First-principles data

Q: What does r2SCAN+SOC give for hexagonal GaRu₃Y₂ (space group P6₃/mmc)?
A: The spin-only saturation magnetization μ₀M_s is 0.23 T.